Computed values

Within vdW-DF-C09, Hf2Ni (space group Fm-3m) is found to have a formation energy of 0.02 eV/atom.